Simulation summary

Compound	Space group	Functional	Reflectance dip wavelength [nm]	Reflectivity at the dip [%]
Zn₅CuTi₂	I4/mmm, no. 139	r2SCAN	660	50
Sn₂In₃Ni₅	Cmcm, no. 63	r2SCAN	410	42